Simulation summary

PdNiCaP₂ (space group I4̄m2) was studied in r2SCAN, where its r2SCAN square-wire resistivity ρ (w = 8 nm, T = 300 K) equals 21.1 micro-ohm cm.

SnHf₂B₃ (space group P6̄m2) was studied in r2SCAN, where its r2SCAN square-wire resistivity ρ (w = 8 nm, T = 300 K) equals 25.8 micro-ohm cm.

CuSrGe₃ (space group I4mm) was studied in r2SCAN, where its r2SCAN square-wire resistivity ρ (w = 8 nm, T = 300 K) equals 24.3 micro-ohm cm.